Computed values

Within mBJ, CuGaSiSe4 (space group I-4) (remark: doubtful) is found to have a hole mass (harmonic mean over directions) of 0.667 m_e.